Simulation summary

Pd<sub>2</sub>Ti<sub>3</sub>Zr (Amm2, no. 38) by TM → unit cell volume 202.2 Å³, number of atoms in the cell 12
HfTiV2Si4 (Pmmm) by HSE06 → volume of the unit cell (8 atoms) 114.7 Å³
Bi<sub>2</sub>BrClMg<sub>2</sub>S<sub>4</sub> (Cm, no. 8) by vdW-DF3-opt1 → volume of the conventional unit cell 455.4 Å³, number of formula units Z 2, volume per atom 22.77 Å³
BiLa<sub>2</sub>N (P4/nmm, no. 129) by optB86b-vdW → unit cell volume (Z = 2) 217.8 Å³
CdLiRbS<sub>2</sub> (I-4m2, no. 119) by PET-OMAD-S (machine-learned potential) → volume of the unit cell (10 atoms) 235.1 Å³
InN<sub>2</sub>Sc (P4/mmm, no. 123) by PBEsol → cell volume V 47.50 Å³, number of formula units Z 1
HfS<sub>6</sub>SnTa (Cm, no. 8) by rVV10 → unit cell volume (Z = 2) 405.7 Å³, volume per atom 22.54 Å³
C<sub>2</sub>Ge<sub>5</sub>Si<sub>5</sub> (Pm, no. 6) by GFN1-xTB (tight binding) (remark: doubtful: it relaxed to a cell whose proportions differ from the given one's by over 8%) → volume of the unit cell (12 atoms) 235.0 Å³
NbPd<sub>2</sub> (Fmmm, no. 69) by HSE06 → unit-cell volume (Z = 4) 189.0 Å³, volume per atom 15.75 Å³
CuRu<sub>2</sub> (P-3m1, no. 164) by PBEsol → cell volume V 38.94 Å³, number of formula units Z 1, volume per atom 12.98 Å³
Ga<sub>3</sub>InN<sub>4</sub> (Pmm2, no. 25) by r2SCAN → unit cell volume 99.11 Å³, number of formula units Z 1
Ba<sub>3</sub>Cs<sub>4</sub>Mg<sub>10</sub>P<sub>10</sub> (Amm2, no. 38) by LAK → volume of the conventional unit cell (54 atoms) 1484 Å³, volume per atom 27.49 Å³
GaPt<sub>2</sub>Si (P2<sub>1</sub>/m, no. 11) by r2SCAN → unit cell volume 123.8 Å³, number of formula units Z 2
Hg<sub>2</sub>SeTe (P3m1, no. 156) by PET-MAD-S 1.6 (machine-learned potential) → unit cell volume 130.8 Å³, number of formula units Z 1, volume per atom 32.69 Å³
Th2V3Tc (R-3m) by r2SCAN → volume of the conventional unit cell (hexagonal axes) 349.2 Å³, number of atoms in the cell 18
Pt<sub>3</sub>Ti (I4/mmm, no. 139) by PBEsol → cell volume 118.9 Å³, number of atoms in the cell 8
Cd<sub>3</sub>Se<sub>2</sub>Te<sub>3</sub>Zn<sub>2</sub> (Imm2, no. 44) by r2SCAN → conventional cell volume (20 atoms) 596.4 Å³
Al<sub>2</sub>GaSe<sub>3</sub> (C2/m, no. 12) by rev-vdW-DF2 → unit-cell volume 603.7 Å³, number of atoms in the cell 24
MoOTa (C2, no. 5) by r2SCAN → cell volume V (Z = 52) 2192 Å³
Pd6Cu7 (P63/mmc) by r2SCAN → unit-cell volume 340.1 Å³, number of atoms in the cell 26
F<sub>6</sub>K<sub>2</sub>RhTl (Fm-3m, no. 225) by r2SCAN → unit cell volume (Z = 4) 736.8 Å³
Cl<sub>2</sub>InTl (P4mm, no. 99) by r²SCAN+rVV10 → cell volume V (Z = 1) 111.1 Å³
SrCaCu2O4 (I4/mmm) by r2SCAN → unit-cell volume 200.3 Å³, number of formula units Z 2, volume per atom 12.52 Å³
O<sub>8</sub>PdS<sub>2</sub>Tl (P-1, no. 2) by r2SCAN → unit cell volume (Z = 1) 168.8 Å³
C<sub>18</sub>H<sub>15</sub>Cl<sub>2</sub>N<sub>3</sub>O<sub>2</sub> (P-1, no. 2) by r²SCAN+rVV10 → unit cell volume 835.2 Å³, number of atoms in the cell 80
HfMo<sub>8</sub> (I4/mmm, no. 139) by PBEsol → unit cell volume (18 atoms) 284.2 Å³, volume per atom 15.79 Å³
AgCa<sub>11</sub>Co<sub>8</sub>Ge<sub>12</sub>O<sub>48</sub> (C2, no. 5) by r²SCAN+U → unit cell volume 1864 Å³, number of atoms in the cell 160, volume per atom 11.65 Å³
As<sub>2</sub>MgZn<sub>2</sub> (P-3m1, no. 164) by r²SCAN+rVV10 → unit cell volume (Z = 1) 93.90 Å³
Cd2SnGeP3As (P1) by r2SCAN → volume of the conventional unit cell 197.2 Å³, number of formula units Z 1
A15 BiNb<sub>3</sub> by PBEsol → cell volume V (8 atoms) 150.0 Å³
Au<sub>12</sub>InSi (R-3, no. 148) by PBEsol+SOC → unit-cell volume (hexagonal axes) 722.3 Å³, number of atoms in the cell 42
BiO<sub>6</sub>PbScSr (R3, no. 146) by r2SCAN → conventional cell volume (hexagonal axes, Z = 3) 423.2 Å³